Simulation summary

formula, symmetry, functional, estimated energy gap from the Eu²⁺ 5d level to the bottom of the conduction band [eV]
NaBaI3, R-3, "r2SCAN+U, at the ground state's structure", 1.11